Computed values

Formula; Symmetry; Method; Result
NH4MnAs3S6; R3; r2SCAN; "average Bader charge of N -1.15 e; average Bader charge of H 0.49 e; average Bader charge of Mn 1.28 e; average Bader charge of As 0.83 e; average Bader charge of S -0.76 e"
Y4GeTe2Se; P2/m; r2SCAN+rVV10; "average Bader charge of Y 1.70 e; average Bader charge of Ge -2.23 e; average Bader charge of Te -1.46 e; average Bader charge of Se -1.64 e"
Pa3LiNa4Se8; R-3m; r2SCAN+rVV10; "average Bader charge of Na 0.86 e; average Bader charge of Li 0.91 e; average Bader charge of Pa 2.02 e; average Bader charge of Se -1.30 e"
FeMoV6; Cmmm; r2SCAN; "average Bader charge of V 0.34 e; average Bader charge of Mo -0.95 e; average Bader charge of Fe -1.09 e"
AuAg3Ba2Sb4; P-4m2; r2SCAN+rVV10; "average Bader charge of Ba 1.33 e; average Bader charge of Ag -0.25 e; average Bader charge of Au -0.64 e; average Bader charge of Sb -0.32 e"
C22H42Si2; P-1; r2SCAN+rVV10; "average Bader charge of Si 2.89 e; average Bader charge of H 0.00 e"
WVSb; I4/mmm; r2SCAN+rVV10; "average Bader charge of V 0.74 e; average Bader charge of W -0.33 e; average Bader charge of Sb -0.41 e"
InAuMg4; Pmmm; r2SCAN; "average Bader charge of Mg 1.43 e; average Bader charge of Au -3.24 e; average Bader charge of In -2.46 e"
Pt3CaAs; P4/nmm; r2SCAN; "average Bader charge of Ca 1.47 e; average Bader charge of Pt -0.52 e; average Bader charge of As 0.08 e"
HgMgLi2F8; Cmmm; r2SCAN; "average Bader charge of Li 0.92 e; average Bader charge of Mg 1.79 e; average Bader charge of Hg 1.79 e; average Bader charge of F -0.68 e"
ZnRh6Co; C2/m; r2SCAN; "average Bader charge of Co 0.47 e; average Bader charge of Rh -0.16 e; average Bader charge of Zn 0.49 e"
In3PdSr3; C2/m; r2SCAN; "average Bader charge of Sr 1.32 e; average Bader charge of Pd -1.23 e; average Bader charge of In -0.91 e"
orthorhombic FeLuO3; -; r2SCAN+U; "average Bader charge of Lu 2.21 e; average Bader charge of Fe 1.89 e; average Bader charge of O -1.37 e"
Ga2Cu4Ba3; C2/m; r2SCAN; "average Bader charge of Ba 1.13 e; average Bader charge of Cu -0.61 e; average Bader charge of Ga -0.48 e"
AgCo2Y6; Immm; r2SCAN; "average Bader charge of Y 1.08 e; average Bader charge of Co -2.10 e; average Bader charge of Ag -2.27 e"
W2TaAlO8; P2/c; r2SCAN+U; "average Bader charge of Al 2.60 e; average Bader charge of Ta 3.04 e; average Bader charge of W 2.54 e; average Bader charge of O -1.34 e"
TiPd2Cu2; C2/m; r2SCAN; "average Bader charge of Ti 1.53 e; average Bader charge of Pd -0.65 e; average Bader charge of Cu -0.11 e"
PdCuSr2O5; Cmc2_1; r2SCAN+U; "average Bader charge of Sr 1.60 e; average Bader charge of Cu 1.08 e; average Bader charge of Pd 1.34 e; average Bader charge of O -1.12 e"
Hf2WPd; P4/mmm; r2SCAN; "average Bader charge of Hf 1.34 e; average Bader charge of W -1.32 e; average Bader charge of Pd -1.36 e"
Ni2TiScH6; Amm2; r2SCAN; "average Bader charge of Sc 1.71 e; average Bader charge of Ti 1.62 e; average Bader charge of Ni -0.21 e; average Bader charge of H -0.48 e"
C15H12CuIN2O; P-1; r2SCAN+rVV10; "average Bader charge of N -1.31 e; average Bader charge of H 0.07 e; average Bader charge of Cu 0.55 e; average Bader charge of C 0.20 e; average Bader charge of O -1.22 e; average Bader charge of I -0.45 e"
Pt2Te; P6_3/mmc; r2SCAN; "average Bader charge of Pt -0.27 e; average Bader charge of Te 0.55 e"
ThSc4Mg3; P4/mmm; r2SCAN; "average Bader charge of Th -1.15 e; average Bader charge of Sc 0.91 e; average Bader charge of Mg -0.82 e"
SrGaSi; P63/mmc; r2SCAN; "average Bader charge of Sr 1.34 e; average Bader charge of Ga -0.47 e; average Bader charge of Si -0.87 e"